First-principles data

At the r2SCAN level, Pd₇InSb₂As₂ (I4/mmm, #139) shows a L* (CIELAB colour) of 85, a CIELAB red-green coordinate a* of -1, a b* coordinate in CIELAB colour space of 3 and a C* value in CIELAB color space of 4. At the r2SCAN level, W₂SiP (P4mm, #99) shows a L* (CIELAB colour) of 75, a CIELAB red-green coordinate a* of -2, a b* coordinate in CIELAB colour space of -2 and a C* value in CIELAB color space of 3. At the r2SCAN level, SrCaMg₂Au₄ (R3̄m, #166) shows a L* (CIELAB colour) of 83, a CIELAB red-green coordinate a* of -2, a b* coordinate in CIELAB colour space of 1 and a C* value in CIELAB color space of 3. According to r2SCAN, NiSn₄ (P4/mmm, #123) has a L* (CIELAB colour) of 87, a CIELAB red-green coordinate a* of 2, a b* coordinate in CIELAB colour space of 2 and a C* value in CIELAB color space of 2. According to r2SCAN, Sr2Pd3AgAs4 (P-4m2) has a L* (CIELAB colour) of 77, a CIELAB red-green coordinate a* of 0.00, a b* coordinate in CIELAB colour space of 35 and a C* value in CIELAB color space of 35. According to r2SCAN, Pd₅In (Cmmm, #65) has a L* (CIELAB colour) of 83, a CIELAB red-green coordinate a* of 1, a b* coordinate in CIELAB colour space of 5 and a C* value in CIELAB color space of 5. At the r2SCAN level, La2CuGaAl6 (P4mm) shows a L* (CIELAB colour) of 82, a CIELAB red-green coordinate a* of 0.00, a b* coordinate in CIELAB colour space of 3 and a C* value in CIELAB color space of 3. At the r²SCAN+rVV10 level, Sr₂Y₃Te₆ (C2/m, #12) shows a L* (CIELAB colour) of 56, a CIELAB red-green coordinate a* of -1, a b* coordinate in CIELAB colour space of -13 and a C* value in CIELAB color space of 13. According to r2SCAN, TaNb₄Au (P2/m, #10) has a L* (CIELAB colour) of 83, a CIELAB red-green coordinate a* of 0.00, a b* coordinate in CIELAB colour space of 5 and a C* value in CIELAB color space of 5. According to r2SCAN, Tb₃CuAl₃Ge₂ (P6̄2m, #189) has a L* (CIELAB colour) of 77, a CIELAB red-green coordinate a* of 5, a b* coordinate in CIELAB colour space of -3 and a C* value in CIELAB color space of 5. According to r2SCAN, Pt₄CuZn₈ (Pmm2, #25) has a L* (CIELAB colour) of 83, a CIELAB red-green coordinate a* of 0.00, a b* coordinate in CIELAB colour space of 8 and a C* value in CIELAB color space of 8. According to r2SCAN, Ca₆RhAg₂ (P6̄2m, #189) has a L* (CIELAB colour) of 82, a CIELAB red-green coordinate a* of -1, a b* coordinate in CIELAB colour space of 6 and a C* value in CIELAB color space of 6. At the r2SCAN level, ZrTaNb (Imma) shows a L* (CIELAB colour) of 82, a CIELAB red-green coordinate a* of -1, a b* coordinate in CIELAB colour space of -3 and a C* value in CIELAB color space of 3. At the r²SCAN+rVV10 level, rock-salt HoTe (Fm-3m) shows a L* (CIELAB colour) of 64, a CIELAB red-green coordinate a* of 9, a b* coordinate in CIELAB colour space of 40 and a C* value in CIELAB color space of 41. At the r2SCAN level, Sr₂MgPt₃Si₄ (P4̄m2, #115) shows a L* (CIELAB colour) of 78, a CIELAB red-green coordinate a* of 1, a b* coordinate in CIELAB colour space of 12 and a C* value in CIELAB color space of 12. According to r2SCAN, HfIn2 (Pnma) has a L* (CIELAB colour) of 78, a CIELAB red-green coordinate a* of 1, a b* coordinate in CIELAB colour space of 0.00 and a C* value in CIELAB color space of 1. At the r2SCAN level, MgAg7Ga2Sn2 (Cmmm) shows a L* (CIELAB colour) of 88, a CIELAB red-green coordinate a* of 0.00, a b* coordinate in CIELAB colour space of 0.00 and a C* value in CIELAB color space of 0.00. At the r2SCAN level, Ti3TaRu2 (P4/mmm) shows a L* (CIELAB colour) of 81, a CIELAB red-green coordinate a* of 1, a b* coordinate in CIELAB colour space of 2 and a C* value in CIELAB color space of 2. At the r2SCAN level, La₂RuInC (P4/mmm, #123) shows a L* (CIELAB colour) of 80, a CIELAB red-green coordinate a* of 2, a b* coordinate in CIELAB colour space of 4 and a C* value in CIELAB color space of 5. According to r2SCAN, PuGa₂ (P6/mmm, #191) has a L* (CIELAB colour) of 76, a CIELAB red-green coordinate a* of 1, a b* coordinate in CIELAB colour space of -1 and a C* value in CIELAB color space of 1. At the r2SCAN level, BaMg3Ni (Pm-3m) shows a L* (CIELAB colour) of 76, a CIELAB red-green coordinate a* of -1, a b* coordinate in CIELAB colour space of -3 and a C* value in CIELAB color space of 3. At the r2SCAN level, Zr₃Pd₄P₄ (Pm, #6) shows a L* (CIELAB colour) of 76, a CIELAB red-green coordinate a* of 1, a b* coordinate in CIELAB colour space of 4 and a C* value in CIELAB color space of 4. At the r²SCAN+rVV10 level, YScTe2 (P-3m1) shows a L* (CIELAB colour) of 56, a CIELAB red-green coordinate a* of 14, a b* coordinate in CIELAB colour space of 3 and a C* value in CIELAB color space of 14. At the r2SCAN level, ScRh₆Ir (Fm3̄m, #225) shows a L* (CIELAB colour) of 91, a CIELAB red-green coordinate a* of -2, a b* coordinate in CIELAB colour space of 7 and a C* value in CIELAB color space of 7. According to r2SCAN, MgWNi6 (P4/mmm) has a L* (CIELAB colour) of 84, a CIELAB red-green coordinate a* of 1, a b* coordinate in CIELAB colour space of -1 and a C* value in CIELAB color space of 2. At the r2SCAN level, La₂RuIrGe₄ (Amm2, #38) shows a L* (CIELAB colour) of 73, a CIELAB red-green coordinate a* of 1, a b* coordinate in CIELAB colour space of 6 and a C* value in CIELAB color space of 6. At the r2SCAN level, UCoAl (P-62m) shows a L* (CIELAB colour) of 80, a CIELAB red-green coordinate a* of 1, a b* coordinate in CIELAB colour space of 2 and a C* value in CIELAB color space of 2. According to r2SCAN, TiMo3Ga2C2 (P3m1) has a L* (CIELAB colour) of 75, a CIELAB red-green coordinate a* of 0.00, a b* coordinate in CIELAB colour space of 0.00 and a C* value in CIELAB color space of 0.00. At the r2SCAN level, Ru₂ZnAl₃ (P4/mmm, #123) shows a L* (CIELAB colour) of 76, a CIELAB red-green coordinate a* of 1, a b* coordinate in CIELAB colour space of 5 and a C* value in CIELAB color space of 5. At the r2SCAN level, TaV₅Mo₄ (P4/mmm, #123) shows a L* (CIELAB colour) of 81, a CIELAB red-green coordinate a* of -2, a b* coordinate in CIELAB colour space of 3 and a C* value in CIELAB color space of 3. According to r2SCAN, BaPt₂P₂ (I4/mmm, #139) has a L* (CIELAB colour) of 76, a CIELAB red-green coordinate a* of -1, a b* coordinate in CIELAB colour space of 8 and a C* value in CIELAB color space of 8. At the r²SCAN+rVV10 level, NbWS₄ (Pm, #6) shows a L* (CIELAB colour) of 64, a CIELAB red-green coordinate a* of -3, a b* coordinate in CIELAB colour space of -6 and a C* value in CIELAB color space of 7.